Calculated properties

Formula; Symmetry; Method; Result
Ti3Mo2Mn10Al5; C2/m; DFT (r2SCAN); "cell volume 573.2 Å³; number of atoms in the cell 40"
Cs2Zn3Se4; Ibam; r²SCAN+rVV10; "unit cell volume 1010 Å³; number of atoms in the cell 36"
CaYPS; Pmmn; DFT (r2SCAN); "unit cell volume (Z = 2) 185.2 Å³; volume per atom 23.15 Å³"
palladium(II) selenite; P2_1/m; optB86b-vdW; "unit-cell volume (Z = 2) 150.9 Å³; volume per atom 15.09 Å³"
Lu2Cu3Zn8Al6; R-3m; DFT (r2SCAN); unit-cell volume (hexagonal axes, 57 atoms) 864.7 Å³
TaVO4; Pmc21; hybrid DFT (HSE06); "unit cell volume 147.8 Å³; number of atoms in the cell 12"
Lu2CoNi3; R-3m; r²SCAN+rVV10; cell volume (hexagonal axes, 18 atoms) 259.3 Å³
Sr3CdTa8O24; P-31m; hybrid DFT (HSE06); "cell volume V 507.6 Å³; number of formula units Z 1"
InAlAsSb; P-4m2; DFT (PBEsol); "unit cell volume 228.4 Å³; number of atoms in the cell 8; volume per atom 28.55 Å³"
As2SeTe2; C2/m; PBE+D3(BJ); "unit cell volume 510.9 Å³; number of atoms in the cell 20; volume per atom 25.55 Å³"
MgSc2Zn; P4mm; MACE-MPA-0 (machine-learned potential); cell volume (4 atoms) 84.85 Å³
K2NaTlCa4Re4O20; Pmma; DFT (r2SCAN); "volume of the unit cell 1150 Å³; number of atoms in the cell 64"